bond-order (force field) run on ZnCd2Te3 (Cmc21) finished: unit cell volume (Z = 4) = 759.6 Å³
r2SCAN run on α-Si3N4 finished: cell volume V = 292.6 Å³, number of formula units Z = 4
HSE06+D3(BJ) run on Nb5SeO (Cmmm) (remark: doubtful: it relaxed to a cell whose proportions differ from the given one's by over 8%) finished: unit cell volume = 445.1 Å³, number of atoms in the cell = 28
r2SCAN run on bcc Fe (Im-3m) finished: cell volume = 23.42 Å³, number of atoms in the cell = 2